Compound & Symmetry & Functional & Result \\
\hline
Y8Si5As & I-4 & r²SCAN & imaginary part of the interband dielectric function at 3 eV 9.9; imaginary part of the interband dielectric function at 5 eV 7.9 \\
tetragonal In$_{3}$CuPd$_{4}$ & P4/mmm, No. 123 & r²SCAN & imaginary part of the interband dielectric function at 0.5 eV 26; imaginary part of the interband dielectric function at 0.75 eV 56; imaginary part of the interband dielectric function at 1 eV 19; imaginary part of the interband dielectric function at 1.25 eV 17; imaginary part of the interband dielectric function at 1.5 eV 12; imaginary part of the interband dielectric function at 2 eV 7.5 \\
LaYAl4 & F-43m & r²SCAN & imaginary part of the interband dielectric function at 0.5 eV 48; imaginary part of the interband dielectric function at 0.75 eV 53; imaginary part of the interband dielectric function at 1 eV 47; imaginary part of the interband dielectric function at 1.25 eV 33; imaginary part of the interband dielectric function at 1.5 eV 35; imaginary part of the interband dielectric function at 2 eV 28 \\
cubic PtEuGe & P2$_{1}$3, No. 198 & r²SCAN & imaginary part of the interband dielectric function at 0.5 eV 43; imaginary part of the interband dielectric function at 0.75 eV 31; imaginary part of the interband dielectric function at 1 eV 25; imaginary part of the interband dielectric function at 1.25 eV 25; imaginary part of the interband dielectric function at 1.5 eV 21; imaginary part of the interband dielectric function at 2 eV 19 \\
hexagonal In$_{3}$Ir$_{2}$RhY$_{3}$ & P$\bar{6}$2m, No. 189 & r²SCAN & imaginary part of the interband dielectric function at 0.5 eV 92; imaginary part of the interband dielectric function at 0.75 eV 65; imaginary part of the interband dielectric function at 1 eV 30; imaginary part of the interband dielectric function at 1.25 eV 28; imaginary part of the interband dielectric function at 1.5 eV 22; imaginary part of the interband dielectric function at 2 eV 13 \\
rhombohedral SnAg$_{3}$Mg$_{4}$ & R$\bar{3}$m, No. 166 & r²SCAN & imaginary part of the interband dielectric function at 0.5 eV 54; imaginary part of the interband dielectric function at 0.75 eV 41; imaginary part of the interband dielectric function at 1 eV 32; imaginary part of the interband dielectric function at 1.25 eV 38; imaginary part of the interband dielectric function at 1.5 eV 42; imaginary part of the interband dielectric function at 2 eV 24 \\
tetragonal Al$_{2}$AuAgLa & I$\bar{4}$m2, No. 119 & r²SCAN & imaginary part of the interband dielectric function at 0.5 eV 52; imaginary part of the interband dielectric function at 0.75 eV 37; imaginary part of the interband dielectric function at 1 eV 25; imaginary part of the interband dielectric function at 1.25 eV 18; imaginary part of the interband dielectric function at 1.5 eV 15; imaginary part of the interband dielectric function at 2 eV 12 \\
tetragonal Mg$_{4}$Ca$_{5}$ & I4/mmm, No. 139 & r²SCAN & imaginary part of the interband dielectric function at 3 eV 3.8; imaginary part of the interband dielectric function at 5 eV 2.3 \\
Zr2Cu2Ga & P4/mbm & r²SCAN & imaginary part of the interband dielectric function at 0.5 eV 74; imaginary part of the interband dielectric function at 0.75 eV 51; imaginary part of the interband dielectric function at 1 eV 35; imaginary part of the interband dielectric function at 1.25 eV 30; imaginary part of the interband dielectric function at 1.5 eV 25; imaginary part of the interband dielectric function at 2 eV 23 \\
tetragonal Al$_{2}$GaTi$_{5}$ & I4/mmm, No. 139 & r²SCAN & imaginary part of the interband dielectric function at 3 eV 15; imaginary part of the interband dielectric function at 5 eV 8.8 \\
A15 Nb$_{3}$Ge & - & r²SCAN & imaginary part of the interband dielectric function at 0.5 eV 80; imaginary part of the interband dielectric function at 0.75 eV 51; imaginary part of the interband dielectric function at 1 eV 37; imaginary part of the interband dielectric function at 1.25 eV 40; imaginary part of the interband dielectric function at 1.5 eV 37; imaginary part of the interband dielectric function at 2 eV 26 \\
Ti3NbC2 & R-3m & r²SCAN & imaginary part of the interband dielectric function at 0.5 eV 34; imaginary part of the interband dielectric function at 0.75 eV 27; imaginary part of the interband dielectric function at 1 eV 29; imaginary part of the interband dielectric function at 1.25 eV 25; imaginary part of the interband dielectric function at 1.5 eV 25; imaginary part of the interband dielectric function at 2 eV 18 \\
Ti4Rh5Al & P4/mmm & r²SCAN & imaginary part of the interband dielectric function at 3 eV 19; imaginary part of the interband dielectric function at 5 eV 11 \\
In5Ga2Sn4 & C2/m & r²SCAN & imaginary part of the interband dielectric function at 3 eV 7.2; imaginary part of the interband dielectric function at 5 eV 1.7 \\
tetragonal ScCa$_{4}$S$_{5}$ & I4/mmm, No. 139 & r²SCAN & imaginary part of the interband dielectric function at 3 eV 0.02; imaginary part of the interband dielectric function at 5 eV 5.1 \\
Yb2Cu2Al & Immm & r²SCAN & imaginary part of the interband dielectric function at 0.5 eV 80; imaginary part of the interband dielectric function at 0.75 eV 83; imaginary part of the interband dielectric function at 1 eV 47; imaginary part of the interband dielectric function at 1.25 eV 39; imaginary part of the interband dielectric function at 1.5 eV 28; imaginary part of the interband dielectric function at 2 eV 16 \\
tetragonal Ir$_{4}$La$_{2}$As$_{3}$P & P$\bar{4}$m2, No. 115 & r²SCAN & imaginary part of the interband dielectric function at 0.5 eV 41; imaginary part of the interband dielectric function at 0.75 eV 28; imaginary part of the interband dielectric function at 1 eV 16; imaginary part of the interband dielectric function at 1.25 eV 17; imaginary part of the interband dielectric function at 1.5 eV 17; imaginary part of the interband dielectric function at 2 eV 19 \\
tetragonal AuNiLaSi$_{2}$ & I$\bar{4}$m2, No. 119 & r²SCAN & imaginary part of the interband dielectric function at 0.5 eV 28; imaginary part of the interband dielectric function at 0.75 eV 32; imaginary part of the interband dielectric function at 1 eV 20; imaginary part of the interband dielectric function at 1.25 eV 13; imaginary part of the interband dielectric function at 1.5 eV 14; imaginary part of the interband dielectric function at 2 eV 14 \\
tetragonal Nb$_{4}$HfSb$_{4}$ & I4/m, No. 87 & r²SCAN & imaginary part of the interband dielectric function at 0.5 eV 50; imaginary part of the interband dielectric function at 0.75 eV 42; imaginary part of the interband dielectric function at 1 eV 32; imaginary part of the interband dielectric function at 1.25 eV 25; imaginary part of the interband dielectric function at 1.5 eV 21; imaginary part of the interband dielectric function at 2 eV 20 \\
monoclinic Ag$_{2}$Cu$_{4}$La$_{3}$ & C2/m, No. 12 & r²SCAN & imaginary part of the interband dielectric function at 3 eV 8.2; imaginary part of the interband dielectric function at 5 eV 4.8 \\
cubic SnPdAs & F$\bar{4}$3m, No. 216 & r²SCAN & imaginary part of the interband dielectric function at 0.5 eV 38; imaginary part of the interband dielectric function at 0.75 eV 5.2; imaginary part of the interband dielectric function at 1 eV 4.4; imaginary part of the interband dielectric function at 1.25 eV 13; imaginary part of the interband dielectric function at 1.5 eV 17; imaginary part of the interband dielectric function at 2 eV 24 \\
monoclinic Ga$_{2}$Pd$_{4}$LaCa$_{2}$ & C2/m, No. 12 & r²SCAN & imaginary part of the interband dielectric function at 3 eV 8.0; imaginary part of the interband dielectric function at 5 eV 5.3 \\
trigonal NbTa$_{4}$Ti & P$\bar{3}$m1, No. 164 & r²SCAN & imaginary part of the interband dielectric function at 3 eV 16; imaginary part of the interband dielectric function at 5 eV 20 \\
cubic InZnNiSc & F$\bar{4}$3m, No. 216 & r²SCAN & imaginary part of the interband dielectric function at 0.5 eV 19; imaginary part of the interband dielectric function at 0.75 eV 24; imaginary part of the interband dielectric function at 1 eV 34; imaginary part of the interband dielectric function at 1.25 eV 33; imaginary part of the interband dielectric function at 1.5 eV 28; imaginary part of the interband dielectric function at 2 eV 12 \\
Sr2Ni4SbAs3 & P-4m2 & r²SCAN & imaginary part of the interband dielectric function at 3 eV 7.3; imaginary part of the interband dielectric function at 5 eV 7.2 \\
hexagonal SnTi$_{4}$N$_{2}$Se & P$\bar{6}$m2, No. 187 & r²SCAN & imaginary part of the interband dielectric function at 0.5 eV 47; imaginary part of the interband dielectric function at 0.75 eV 28; imaginary part of the interband dielectric function at 1 eV 30; imaginary part of the interband dielectric function at 1.25 eV 30; imaginary part of the interband dielectric function at 1.5 eV 21; imaginary part of the interband dielectric function at 2 eV 17 \\
SmCo2Si2 & I4/mmm & r²SCAN & imaginary part of the interband dielectric function at 0.5 eV 49; imaginary part of the interband dielectric function at 0.75 eV 40; imaginary part of the interband dielectric function at 1 eV 26; imaginary part of the interband dielectric function at 1.25 eV 18; imaginary part of the interband dielectric function at 1.5 eV 16; imaginary part of the interband dielectric function at 2 eV 12 \\
tetragonal Bi$_{2}$GaNi$_{7}$As$_{2}$ & I4/mmm, No. 139 & r²SCAN & imaginary part of the interband dielectric function at 0.5 eV 67; imaginary part of the interband dielectric function at 0.75 eV 59; imaginary part of the interband dielectric function at 1 eV 55; imaginary part of the interband dielectric function at 1.25 eV 48; imaginary part of the interband dielectric function at 1.5 eV 33; imaginary part of the interband dielectric function at 2 eV 21 \\
tetragonal PtPd$_{3}$Sr$_{2}$Sb$_{4}$ & P$\bar{4}$m2, No. 115 & r²SCAN & imaginary part of the interband dielectric function at 0.5 eV 91; imaginary part of the interband dielectric function at 0.75 eV 46; imaginary part of the interband dielectric function at 1 eV 30; imaginary part of the interband dielectric function at 1.25 eV 21; imaginary part of the interband dielectric function at 1.5 eV 14; imaginary part of the interband dielectric function at 2 eV 7.8 \\
tetragonal Al$_{2}$Zr$_{3}$ & P4/mbm, No. 127 & r²SCAN & imaginary part of the interband dielectric function at 3 eV 13; imaginary part of the interband dielectric function at 5 eV 8.6 \\
hexagonal Ir$_{2}$RhMg$_{3}$Y$_{3}$ & P$\bar{6}$2m, No. 189 & r²SCAN & imaginary part of the interband dielectric function at 0.5 eV 36; imaginary part of the interband dielectric function at 0.75 eV 47; imaginary part of the interband dielectric function at 1 eV 36; imaginary part of the interband dielectric function at 1.25 eV 41; imaginary part of the interband dielectric function at 1.5 eV 32; imaginary part of the interband dielectric function at 2 eV 20 \\
rhombohedral MgY$_{3}$Ca$_{3}$Te$_{8}$ & R$\bar{3}$m, No. 166 & r2SCAN+rVV10 & imaginary part of the interband dielectric function at 0.5 eV 0.14; imaginary part of the interband dielectric function at 0.75 eV 0.04; imaginary part of the interband dielectric function at 1 eV 0.42; imaginary part of the interband dielectric function at 1.25 eV 0.78; imaginary part of the interband dielectric function at 1.5 eV 0.19; imaginary part of the interband dielectric function at 2 eV 0.42 \\